Within HSE06, HfZrW2C2N2 (C2/m) is found to have a theoretical band gap of 0.00 eV.

Within DSH, CdBrI (P63mc, no. 186) (at 4 GPa) is found to have a theoretical band gap of 3.67 eV.

Sc8Ge4P (R-3m, no. 166) (at 5 GPa) was studied in mTASK, where its theoretical band gap equals 0.00 eV.

In3Al2P2N2As (Pm, no. 6) (+3% uniaxial strain along [001], other dimensions held) was studied in HSE06 (remark: doubtful: the k-points may have missed a band edge, or a crossing of bands), where its theoretical band gap equals 0.17 eV.

Within WC, MgSc3N (Pm-3m, no. 221) is found to have a theoretical band gap of 0.00 eV.

Within BEEF-vdW, SiBi4Te7 (P-3m1, no. 164) (at 2 GPa) is found to have a theoretical band gap of 0.47 eV.

Na2Pa2ZrSe6 (C2/m, no. 12) was studied in r²SCAN+rVV10, where its theoretical band gap equals 0.00 eV.

Sr2Pd4GaSb3 (P-4m2, no. 115) was studied in r2SCAN, where its theoretical band gap equals 0.00 eV.